| Crystal | Symmetry | Case | Functional | Remark | Result | observed |
|---|---|---|---|---|---|---|
| BaCd2(AsO4)2 | R-3, no. 148 | - | DFT (r2SCAN) | - | energy above the convex hull 6 meV/atom; cohesive energy of the solid 4.30 eV per atom; density 5.82 g/cm³ | - |
| CuInPoSe | I212121 | - | r2SCAN+rVV10 | - | real part of the dielectric function at 633 nm 7.2; ε_2 at 633 nm 8.5 | - |
| amorphous 53.5Al2O3–21.9La2O3–24.6TiO2 (mol%) | - | - | r2SCAN+rVV10 | a learned potential made the glass | dielectric constant (electronic part) 3.51; total static dielectric constant 15.3 | - |
| Zr4Ni | I4/m, no. 87 | - | DFT (PBEsol) | - | cell volume per atom 19.6 Å³ per atom | - |
| Cu2Cr2O7 | Fdd2, no. 43 | - | r2SCAN+U | - | magnetic moment 0.00 μB per atom | - |
| AuInS2 | P6_3/mmc, no. 194 | - | r2SCAN with spin–orbit coupling | The undoped crystal's own electrons and holes change the coefficient by 10 μV/K or more up to 10¹⁸ per cm³ at 900 K, and the second set's often at heavier doping and lower temperature too. Those values hang on the gap, and on giving electrons and holes the same relaxation time. r2SCAN usually makes a gap too narrow. HSE06 gives these bands a gap of 1.82 eV | intrinsic S at T = 900 K (DOS scattering model) -656 μV K⁻¹ | - |
| SnMoO2 | P2/c | - | r2SCAN+U | - | bulk modulus K 125 GPa | - |
| HgCd2S3 | Cmc2_1, no. 36 | interstitial H (H_i), in the growth that favours it most | r2SCAN+rVV10 with HSE06 band edges | - | ΔH_f (E_F = E_VBM + E_g/2) 0.83 eV | - |
| HfNiP | P63/mmc | - | DFT (r2SCAN) | - | absorption cross section per unit volume of a small sphere in water from 400 to 700 nm 13 μm²/μm³; absorption cross section per unit volume of a small sphere in water from 700 to 1350 nm 7.7 μm²/μm³ | - |
| Bi11GaF36 | C2, no. 5 | (10-1) surface plane | DFT (r2SCAN) | - | specific surface energy 0.40 J/m^2 | - |
| ordered Sb2Se2.625S0.375 | P-1, no. 2 | interstitial P (P_i) | r2SCAN+rVV10, against HSE06's band edges | - | donor ionization energy 0.72 eV; acceptor CTL w.r.t. VBM 0.75 eV; deepest defect level measured from the nearest band edge 0.72 eV | - |
| BeSnSb2 | I-42d | (101) surface, ending in half a plane of Sb over Sn, from the bulk band edges | r2SCAN+rVV10 | - | valence band maximum below the vacuum level 4.46 eV | - |
| LiBaAgGeS4 | I-4, no. 82 | - | DFT (r2SCAN) | - | r2SCAN band gap without spin-orbit coupling 1.84 eV | - |
| K6InTe4Cl | P6_3mc, no. 186 | - | r2SCAN+rVV10 | - | NN In–Te separation 2.78 Å; NN K–Cl separation 3.10 Å; NN K–Te separation 3.45 Å | - |
| In2GaAs3 | C2/m, no. 12 | +2% biaxial strain in the (001) plane | DFT (r2SCAN) | - | cell volume per atom 23.4 Å³ per atom | - |
| NASICON-type RbZr2(AsO4)3 | - | - | DFT (r2SCAN) | - | splitting of the top two valence bands 0.00 eV | - |
| NiCu3Al2 | Cmmm, no. 65 | - | DFT (r2SCAN) | - | zz component of the Ni electric-field-gradient tensor in its principal axis system -3.20 ×10²¹ V/m²; Ni quadrupolar asymmetry parameter η_Q 0.51; magnitude of e²qQ/h at the Ni site 12.5 MHz; highest NQR transition frequency for Ni 6.54 MHz; zz component of the Al electric-field-gradient tensor in its principal axis system -0.40 ×10²¹ V/m²; Al quadrupolar asymmetry parameter η_Q 0.23 | - |
| SnTiTe4 | P2/m, no. 10 | - | r2SCAN+D3(BJ) | - | cell volume per atom 30.2 Å³ per atom | - |
| Ti4N3 | Cmmm, no. 65 | - | DFT (r2SCAN) | - | cell volume per atom 10.7 Å³ per atom | - |
| hercynite (FeAl2O4) | - | - | DFT (LDA) | - | C33 296 GPa; C44 104 GPa; C66 104 GPa | C44 133.5 GPa (hercynite, spinel, single crystal, 298 K) |
| CaGe4O9 | C2, no. 5 | - | DFT (r2SCAN) | - | stiffness coefficient c44 61.8 GPa; stiffness coefficient c55 72.9 GPa; stiffness coefficient c66 39.1 GPa; stiffness coefficient c15 -10.5 GPa; stiffness coefficient c25 -14.2 GPa; stiffness coefficient c35 -22.8 GPa | - |
| MgZr2Co2 | Immm, no. 71 | - | r2SCAN with spin–orbit coupling | - | orbital moment μ_L of Zr for b-axis magnetisation -0.003 Bohr magnetons; orbital moment μ_L of Co for b-axis magnetisation 0.044 Bohr magnetons | - |
| CdSnBr4 | C2/m | - | r2SCAN+rVV10 | - | calculated bandgap 2.41 eV | - |
| ordered Ga0.75In0.25As0.5Sb0.5 | Pmm2, no. 25 | - | HSEsol | - | calculated bandgap 0.27 eV | - |